Simulation summary

Crystal	Space group	Case	Method	Remark	Maximum zone-center phonon frequency (no LO-TO splitting) [cm-1]	experiment
CoPd₃Si₈	Cmmm	-	DFT-PBEsol	without LO-TO splitting	385	-
Yb₄Bi₂O	I4/mmm	-	vdW-DF2	without LO-TO splitting	283	-
TiAg	Pmma	-	DFT-HSE06	without LO-TO splitting	219	-
SrBi₂ZrO₆	R3̄	in the CaBi₂ZrO₆ lattice	DFT-PBEsol	without LO-TO splitting	680	-
Si	-	-	vdW-DF2	without LO-TO splitting	490	highest zone-centre phonon = 520 cm⁻¹ (Raman scattering)
Rh3Pd3Zn3InGa2	Cmm2	at 8 GPa	MACE-MPA-0 (machine-learned potential)	without LO-TO splitting	242	-
BaMnP₂O₇	P1̄	-	r2SCAN+U	without LO-TO splitting	1204	-
double perovskite Sr₂LaBiO₆	-	-	DFT-r2SCAN	without LO-TO splitting	625	-
Sr₅CaAg₄Hg₂	C2/m	-	DFT-PBEsol	without LO-TO splitting	155	-
VCr₂C	Cmcm	-	DFT-r2SCAN	without LO-TO splitting	628	-
Ti₂Ni₂Cu₂InAl	P4̄m2	-	DFT-PBEsol	without LO-TO splitting	326	-
Ti₄Zn	I4/mmm	-	DFT-HSE06	doubtful: it relaxed to a cell whose proportions differ from the given one's by over 8%; without LO-TO splitting	274	-